First-principles data

compound; space group; system; method; net spin moment [μB/atom]
K3BiCl6 (potassium bismuth chloride); P2_1/c; -; HSEsol; 0.0
Sc5TiIn6; Immm; (001) surface, 13.3 Å film; HSE06 hybrid DFT; 0.2
Mn6GePo4; I4/mmm; -; r2SCAN+rVV10; 0.0
U-Au-Sn compound UAuSn; P6_3/mmc; -; r2SCAN meta-GGA; 1.0
K2NiRhF6 (potassium nickel rhodium fluoride); I4/mmm; -; r2SCAN+U; 0.1
CrZn3Se4 (chromium zinc selenide); P-43m; antiferromagnetic order between adjacent (111) planes; HSE06 hybrid DFT; 0.0
TiBr2 (titanium bromide); P-3m1; -; r2SCAN+U+rVV10; 0.0
Y2N; R-3m; -; vdW-DF-cx; 0.0
GaCdTe2I; Cm; -; r2SCAN+rVV10; 0.0
Ca3Pt; P63/mmc; -; r2SCAN meta-GGA; 0.0
Co2Ca3Si4O14; C2/c; -; r2SCAN+U; 0.3
Rb2KPu2O7 (rubidium potassium plutonium oxide); I4/mmm; -; r2SCAN meta-GGA; 0.0